## Sn2Ni3Sb2 (C2/m)
MACE-MPA-0 (machine-learned potential) results
cell volume: 259.2 Å³
number of formula units Z: 2

## KI (Fm-3m)
r2SCAN+rVV10 results
unit cell volume (8 atoms): 343.8 Å³

## Ni2GeTi (Pmmn)
PBEsol results
volume of the unit cell (Z = 2): 99.21 Å³

## Y2C2S (C2/m)
PBEsol results
volume of the conventional unit cell: 163.3 Å³
number of atoms in the cell: 10

## Rb2PtC2 (P-3m1)
PBEsol results
unit cell volume: 128.6 Å³
number of formula units Z: 1

## AlB2-type TiB2 (P6/mmm)
PBEsol results
cell volume V: 25.15 Å³
number of formula units Z: 1
volume per atom: 8.382 Å³

## Y4N2Te3 (Pnnm)
r2SCANh results
unit cell volume: 466.9 Å³
number of atoms in the cell: 18

## Ta2ScYO8 (P2)
r2SCAN results
volume of the unit cell (12 atoms): 146.8 Å³

## ilmenite-type LiAsO3
PBEsol results
unit-cell volume (hexagonal axes, 30 atoms): 288.0 Å³
volume per atom: 9.600 Å³

## WMgCa2N4 (Pmn2_1)
r2SCAN results
unit cell volume (Z = 2): 246.2 Å³

## Ni4GeSi (Pmn2_1)
PET-MAD-S 1.6 (machine-learned potential) results
unit cell volume: 133.0 Å³
number of atoms in the cell: 12

## SrLi2Na2P2 (R-3m)
LDA results
volume of the conventional unit cell (hexagonal axes, 21 atoms): 413.7 Å³

## HgNb3 (Pm-3n)
r2SCAN results
cell volume V (8 atoms): 147.1 Å³

## Sc2NiSbO6 (R-3)
r2SCAN+U+rVV10 results
unit-cell volume (hexagonal axes, Z = 12): 1482 Å³

## chalcopyrite CdGeAs2 (I-42d)
PBE results
unit cell volume: 421.1 Å³
number of formula units Z: 4

## Al2Ru4NbTi (R-3m)
PBE results
volume of the unit cell (hexagonal axes, 24 atoms): 346.9 Å³
volume per atom: 14.45 Å³

## Sr2ZrHfO6 (Pmm2)
PBEsol results
unit cell volume: 139.8 Å³
number of formula units Z: 1
volume per atom: 13.98 Å³

## OsFeSrO6 (P312)
r2SCAN results
cell volume (9 atoms): 117.6 Å³

## Ga(OH)F2 (P1)
r2SCAN+rVV10 results
unit cell volume (Z = 2): 93.00 Å³

## NbZrSi4 (F222)
PBEsol results
unit-cell volume: 365.4 Å³
number of atoms in the cell: 24

## SnPbO2S (P4/mmm)
RPBE results
volume of the conventional unit cell (Z = 1): 93.21 Å³

## Ta3K2O4F9 (P-6m2)
r2SCAN results
unit cell volume: 531.4 Å³
number of formula units Z: 2

## Zr2CoNaF11 (C2/m)
PBEsol results
cell volume (Z = 2): 424.5 Å³

## CuLi (Pm-3m)
r2SCAN results
conventional cell volume: 24.72 Å³
number of atoms in the cell: 2
volume per atom: 12.36 Å³